Simulation summary

When TeO$_{2}$ (tellurium dioxide) [P3$_{1}$21] is calculated with r2SCAN+rVV10, the net magnetic moment is 0.00 μB per formula unit. We ran DFT (r2SCAN) on Ga$_{3}$AuHf$_{2}$Sc$_{3}$ [P6$_{3}$/mcm] and found that its total magnetic moment is 0.00 μB per formula unit. We ran DFT (PBEsol) on NiMn$_{3}$ [I4/mmm] (remark: doubtful) and found that its magnetic moment per formula unit is 1.24 μB. We ran DFT (r2SCAN) on Sr6Al2Bi [Immm] and found that its total magnetic moment per formula unit is 1.04 μB. When MnPt3Sb8 [R-3] is calculated with DFT (r2SCAN), the net magnetic moment per formula unit is 0.00 μB. When AgCeGe [P6$_{3}$mc] is calculated with DFT (r2SCAN), the magnetic moment per formula unit is 0.00 μB. We ran DFT (r2SCAN) on CuLiS [F$\bar{4}$3m] and found that its magnetic moment is 0.00 μB/formula unit. We ran PBE+U on Al$_{2}$Ga$_{8}$Os$_{3}$Gd$_{2}$ [P4/mbm] and found that its magnetic moment is 0.00 μB/formula unit. We ran DFT (r2SCAN) on Sc$_{4}$NaAs$_{2}$Te$_{3}$ [P6$_{3}$/mmc] and found that its net moment per formula unit is 0.00 μB. When RhAl$_{2}$Se$_{5}$ [P2$_{1}$/c] is calculated with r2SCAN+rVV10, the magnetic moment is 0.00 μB/formula unit. When Hf2Rh5Ga [Pbam] is calculated with DFT (r2SCAN), the net moment is 0.00 μB/formula unit. We ran DFT (PBEsol) on Rh$_{4}$FeHfMg$_{2}$ [P4/mmm] and found that its net magnetic moment per formula unit is 4.29 μB.